Calculated properties

r2SCAN run on Co2In2Ga (space group Immm) finished: cell volume = 161.3 Å³, number of atoms in the cell = 10
rVV10 run on SnRu6Cr (space group P4/mmm, #123) finished: conventional cell volume (8 atoms) = 117.8 Å³, volume per atom = 14.73 Å³
PBE+D3 run on farringtonite (tribasic magnesium phosphate) finished: cell volume V = 319.3 Å³, number of atoms in the cell = 26
SevenNet-l3i5 (machine-learned potential) run on Ni4Al2Si5Ge (space group P1) finished: unit-cell volume = 161.7 Å³, number of formula units Z = 1, volume per atom = 13.48 Å³
r2SCAN run on Hf8CN (space group Fm-3m) finished: volume of the conventional unit cell = 741.5 Å³, number of formula units Z = 4, volume per atom = 18.54 Å³
r2SCAN+SOC run on GaW6Ti (space group Amm2, #38) finished: cell volume V (Z = 2) = 252.7 Å³
HSEsol run on Y3Fe2Au (space group P4/mmm) (remark: doubtful) finished: unit cell volume = 133.3 Å³, number of formula units Z = 1
r2SCAN+rVV10 run on GaSc4Te3 (space group P2/c, #13) finished: unit cell volume (Z = 2) = 389.8 Å³, volume per atom = 24.36 Å³
PBEsol run on Ga4NP2Sb (space group Pmm2, #25) finished: conventional cell volume = 155.0 Å³, number of formula units Z = 1
CHGNet 0.3.0 (machine-learned potential) run on NiAs-type iron monotelluride finished: unit cell volume = 73.58 Å³, number of atoms in the cell = 4
r2SCAN+rVV10 run on chromous bromide (CrBr2) (space group C2/m, #12) finished: unit cell volume (6 atoms) = 158.6 Å³
PBEsol run on Zn2PdNb (space group P4/mmm, #123) (remark: doubtful: it relaxed to a cell whose proportions differ from the given one's by over 8%) finished: unit cell volume = 58.67 Å³, number of formula units Z = 1, volume per atom = 14.67 Å³
r2SCAN+rVV10 run on VGa2CoTe6 (space group P2/m, #10) finished: unit cell volume = 526.6 Å³, number of atoms in the cell = 20
r2SCAN+rVV10 run on GaAg4Te5 (space group I4/m, #87) finished: volume of the unit cell (20 atoms) = 486.4 Å³, volume per atom = 24.32 Å³
optB86b-vdW run on MgLi5NaTe4 (space group C2/c, #15) finished: conventional cell volume = 1160 Å³, number of atoms in the cell = 44
AM05 run on B2 GaCo finished: unit cell volume = 23.03 Å³, number of atoms in the cell = 2
SevenNet-l3i5 (machine-learned potential) run on ScN (space group P-6m2) finished: unit cell volume = 23.53 Å³, number of atoms in the cell = 2
PBE run on FePd (space group Pm-3m, #221) (remark: not the ground state) finished: volume of the conventional unit cell (Z = 1) = 28.43 Å³
r2SCAN+D3(BJ) run on Al3GaS4I4 (space group Cm) finished: unit cell volume = 711.6 Å³, number of formula units Z = 2
r2SCAN+D3(BJ)+SOC run on Al4RhLa2Ge2 (space group I4/mmm, #139) finished: volume of the conventional unit cell (Z = 2) = 369.9 Å³
LDA run on B2AsBi (space group P-4m2, #115) finished: unit-cell volume (4 atoms) = 64.89 Å³
r2SCAN run on GePbC (space group I-4m2, #119) finished: cell volume V = 239.2 Å³, number of atoms in the cell = 12
PBEsol run on hafnium(IV) selenide (HfSe2) (space group Fm-3m, #225) finished: unit-cell volume (Z = 4) = 271.5 Å³, volume per atom = 22.62 Å³
r2SCAN run on disodium acetylide (Na2C2) (space group C2/m, #12) finished: volume of the unit cell (Z = 4) = 289.9 Å³
r2SCAN run on NaLaPb2O6 (space group I-42m) finished: cell volume V = 289.4 Å³, number of atoms in the cell = 20
PBE+D3(BJ) run on PbSnAs2 (space group R3m) finished: volume of the unit cell (hexagonal axes) = 403.1 Å³, number of atoms in the cell = 12
r2SCAN run on Sn2GeSe4 (space group C2/m, #12) finished: unit cell volume = 365.2 Å³, number of formula units Z = 2, volume per atom = 26.08 Å³
rev-vdW-DF2 run on MnWO4 (space group P2/c) finished: unit cell volume = 135.7 Å³, number of formula units Z = 2
SevenNet-l3i5 (machine-learned potential) run on Zn12Cr (space group Im-3, #204) (remark: not the ground state) finished: unit cell volume = 399.5 Å³, number of atoms in the cell = 26
PBEsol run on Sr4Cl7F (space group P-43m, #215) finished: unit cell volume (12 atoms) = 315.1 Å³
r2SCAN-L run on WMoSi2C4 (space group P3m1) finished: unit cell volume = 92.36 Å³, number of atoms in the cell = 8
r2SCAN run on Ta2PtSi2 (space group Immm) finished: volume of the unit cell = 151.2 Å³, number of formula units Z = 2